First-principles data

Zn$_6$As$_2$Se$_3$ (I$\bar{4}$m2, #119), bands: hse06, direction: fastest, kelvin: 300, field: 100, length: 50
functional: ensemble Monte Carlo (on r2SCAN's valleys corrected by HSE06)
remark: with imaginary phonons left out
MC-simulated electron mobility μ$_n$ along the applied field: 1100 cm²/(V s)